{"formula": "A15 Nb3Sn", "sg": "Pm-3n", "xc": "DFT (PBEsol)", "volume of the conventional unit cell (Z = 2) [Å³]": 145.7, "volume per atom [Å³]": 18.21}
{"formula": "ScCsSe2O8", "sg": "P-3m1", "xc": "DFT (r2SCAN)", "unit cell volume (12 atoms) [Å³]": 226.3}
{"formula": "Ba2SrAs2", "sg": "P-3m1", "xc": "AM05", "cell volume V [Å³]": 179.3, "number of atoms in the cell": 5}
{"formula": "InB7P5As3", "sg": "Cm", "xc": "vdW-DF-C09", "unit cell volume [Å³]": 453.4, "number of atoms in the cell": 32}
{"formula": "Sn₄WO₁₁", "sg": "P1̄, no. 2", "xc": "DFT (PBEsol)", "cell volume V [Å³]": 385.6, "number of formula units Z": 2}
{"formula": "Hf₃CoNiSi₃", "sg": "Cmc2₁, no. 36", "xc": "r²SCAN+rVV10", "conventional cell volume (32 atoms) [Å³]": 476.7}
{"formula": "Ba2HfZrSn4O14", "sg": "C2", "xc": "DFT (PBEsol)", "conventional cell volume [Å³]": 695.2, "number of formula units Z": 2, "volume per atom [Å³]": 15.80}
{"formula": "AgZr₆Al", "sg": "P4/mmm, no. 123", "xc": "DFT (r2SCAN)", "volume of the unit cell [Å³]": 168.9, "number of formula units Z": 1}